Calculated properties

- PoBr in C2/m: r2SCAN+rVV10 electron effective mass m* 0.25 m₀
- high-pressure clinoenstatite (MgSiO3) in #15: r²SCAN electron effective mass m* 0.42 m₀
- Sr3Cr(BO3)3 in #148: r2SCAN+U electron effective mass m* 7.50 m₀
- IrAlS in #31: PBEsol electron effective mass m* 0.61 m₀
- Ba2CuCl6 in #14: r2SCAN+rVV10 electron effective mass m* 27.00 m₀
- LaAlTa2O8 in #65: PBEsol (remark: doubtful) electron effective mass m* 5.87 m₀
- MgPtO3 in P6322: HSE06 electron effective mass m* 1.13 m₀
- CdTiO3 in #62: r²SCAN electron effective mass m* 1.10 m₀
- Rb2PbCr2O8 in #166: r²SCAN electron effective mass m* 2.00 m₀
- BaTiV2O8 in #164: r²SCAN electron effective mass m* 1.40 m₀
- Ag2Sn3Te4 in #12: r2SCAN+rVV10 electron effective mass m* 0.13 m₀
- C12H21ClO3Sn2 in #2: r2SCAN+rVV10 electron effective mass m* 0.69 m₀
- PbHfO3 in #46, applied [001]–[010] shear of +1.5%: HSE06 electron effective mass m* 0.41 m₀
- Kr in Fm-3m, +3% biaxial strain in the (111) plane, other dimensions held: HSE06+D3 electron effective mass m* 0.54 m₀ [observed: unstrained Kr (solid, Fm-3m): electron mass 0.5 m_e (from Wannier series of methyl iodide impurity, impurity absorption spectra)]
- Hf5S7Se3 in #8: r2SCAN+rVV10+SOC (remark: doubtful) electron effective mass m* 0.58 m₀
- C8H8Cl2CoN4S2 in C2/c: r2SCAN+rVV10 electron effective mass m* 4.10 m₀
- CSe2 in #136, 2 GPa: HSE06+D3 (remark: doubtful) electron effective mass m* 0.70 m₀
- KSnO2 in P-1: r2SCAN+rVV10, without spin-orbit coupling, over all directions electron effective mass m* 0.81 m₀
- BeCaSnSiP4 in #82: PBEsol electron effective mass m* 0.30 m₀
- Cs3KIn2Br6 in #12: r2SCAN+rVV10 electron effective mass m* 0.85 m₀
- C15H13N3OS2 in #2: r2SCAN+rVV10 electron effective mass m* 3.90 m₀
- C9H11ClFNPd in #2: r2SCAN+rVV10 electron effective mass m* 14.00 m₀
- HgVO3 in P-1: HSE06+D3(BJ) electron effective mass m* 1.33 m₀
- KSrPrBr6 in #163: r2SCAN+rVV10 electron effective mass m* 4.00 m₀
- SrGeOS2 in #19: r²SCAN electron effective mass m* 0.47 m₀
- SrCdIn2Cl6 in #99: r2SCAN+rVV10 electron effective mass m* 0.59 m₀
- K2Sc2TiS6 in #12: r²SCAN electron effective mass m* 1.70 m₀
- Ni3MoO4(TeO3)2 in #19: r2SCAN+U electron effective mass m* 15.00 m₀
- PaTeI2 in #8: r2SCAN+rVV10 electron effective mass m* 11.00 m₀
- Li2PuSn3Se6 in C2/m: r2SCAN+rVV10 electron effective mass m* 4.50 m₀
- ZrTeSe4 in #12, +1.5% equibiaxial strain in (100): LDA (remark: doubtful: the gap is so narrow that the bands may be inverted) electron effective mass m* 0.08 m₀
- C34H20F4O2 in P-1: r2SCAN+rVV10 electron effective mass m* 4.80 m₀